{"compound": "NaNpO3", "space_group": "Cc", "method": "r²SCAN", "Np-projected spin moment magnitude from a calculation with spin-orbit coupling [μ_B]": 1.61, "total spin moment M_spin with spin–orbit coupling (SOC) [μB per formula unit]": 1.87}
{"compound": "Hf₃Zr₃MnBi₂", "space_group": "P-62m", "method": "r²SCAN", "Mn-projected spin moment magnitude from a calculation with spin-orbit coupling [μ_B]": 2.87}
{"compound": "NiPd₅Au₆", "space_group": "Immm", "method": "r²SCAN", "Ni-projected spin moment magnitude from a calculation with spin-orbit coupling [μ_B]": 1.07}
{"compound": "AcRhSnO₆", "space_group": "P-31c", "method": "r²SCAN", "Rh-projected spin moment magnitude from a calculation with spin-orbit coupling [μ_B]": 0.92, "total spin moment M_spin with spin–orbit coupling (SOC) [μB per formula unit]": 1.98}
{"compound": "CaUTaO₆", "space_group": "P-31c", "method": "r2SCAN+U", "U-projected spin moment magnitude from a calculation with spin-orbit coupling [μ_B]": 0.83, "total spin moment M_spin with spin–orbit coupling (SOC) [μB per formula unit]": 0.93}
{"compound": "Fe₆Pd₅Au", "space_group": "Immm", "method": "r²SCAN", "Fe-projected spin moment magnitude from a calculation with spin-orbit coupling [μ_B]": 3.24, "Pd-projected spin moment magnitude from a calculation with spin-orbit coupling [μ_B]": 0.35, "total spin moment M_spin with spin–orbit coupling (SOC) [μB per formula unit]": 20.41}
{"compound": "Cs₃OsF₇", "space_group": "P4/mbm", "method": "r²SCAN", "Os-projected spin moment magnitude from a calculation with spin-orbit coupling [μ_B]": 0.94, "total spin moment M_spin with spin–orbit coupling (SOC) [μB per formula unit]": 1.86}